- KBaBO$_{3}$ (C2/m): DFT-PBEsol unit cell volume 362.6 Å³, number of atoms in the cell 24